Calculations on MgPd3 (space group I4/mmm) with r2SCAN meta-GGA yield an interband ε2 (3 eV) of 11 and an interband ε2 (5 eV) of 5.3.
Calculations on InWO$_{4}$ (space group P2$_{1}$/c) with r2SCAN+U yield a nearest neighbours (W–O) of 1.95 Å and a nearest neighbours (In–O) of 2.12 Å.
With r2SCAN meta-GGA, we obtain for TiPtSi (space group Pnma) a formation energy of -1.1 eV per atom.
With r2SCAN+U, we obtain for the (001) surface plane of Y$_{4}$MgV$_{3}$O$_{12}$ (space group P$\bar{1}$) (outermost layer 1.5 O (out of 2 O), subsurface MgV, from the bulk band edges) a surface electron affinity of 3.5 eV.
With r2SCAN+U+rVV10 shifted to the HSE06 gap, we obtain for RbSnVBr$_{6}$ (space group P312) a refractive index at long wavelengths of 2.22, an electronic permittivity of 4.91, a refractive index at 589 nm of 1.84, a birefringence at long wavelengths of 0.415, a birefringence at 589 nm of 0.212 and an onset of direct absorption at 1 per μm of 1.07 eV.
Calculations on Ba2InGa4Al3 (space group P-4m2) with r2SCAN meta-GGA yield an electrons per atom (filled shells, Ba 5p) of 5.9, a band centre from the Fermi level (filled shells, Ba 5p) of -13.75 eV, an electrons per atom (filled shells, In 5s) of 1.1, a band centre from the Fermi level (filled shells, In 5s) of -5.96 eV, an electrons per atom (filled shells, In 5p) of 2.1 and a band centre from the Fermi level (filled shells, In 5p) of -3.59 eV.
With r2SCAN+U, we obtain for MnInF$_{3}$ (space group Ama2) a hole mass (along b) of 1.2 m_e, a hole mass (along a) of 1.8 m_e and a hole mass (along c) of 3.5 m_e.
Calculations on LaZnGa$_{3}$ (space group I4mm) with r2SCAN meta-GGA yield a states at the Fermi level per eV per atom of its element (La 5d) of 0.30, a states at the Fermi level per eV per atom of its element (La 4f) of 0.11, a states at the Fermi level per eV per atom of its element (Zn 3d) of 0.009, a states at the Fermi level per eV per atom of its element (Ga 4s) of 0.046 and a states at the Fermi level per eV per atom of its element (Ga 4p) of 0.20.
With DD-RSH-CAM, we obtain for interstitial Sn in spinel Sn3N4 (space group Fd-3m) (remark: further charges may be stable) a transition level above valence band (+4/+3) of 1.54 eV, a transition level below conduction band (+4/+3) of 0.12 eV, a transition level above valence band (+3/+2) of 1.59 eV, a transition level below conduction band (+3/+2) of 0.07 eV, a transition level above valence band (+2/+1) of 1.63 eV and a transition level below conduction band (+2/+1) of 0.03 eV.
With r2SCAN meta-GGA, we obtain for SrCuAuSi$_{2}$ (space group I$\bar{4}$m2) a bulk modulus of 95 GPa.
Calculations on In6SbO12 (space group R-3) with r2SCAN meta-GGA yield a nearest neighbours (Sb–O) of 1.99 Å and a nearest neighbours (In–O) of 2.10 Å.
With r2SCAN+rVV10, we obtain for La$_{3}$SbN (space group Cmmm) an electrons per atom (filled shells, Sb 5p) of 3.6, a band centre from the Fermi level (filled shells, Sb 5p) of -2.80 eV, an electrons per atom (filled shells, N 2p) of 3.8 and a band centre from the Fermi level (filled shells, N 2p) of -3.39 eV.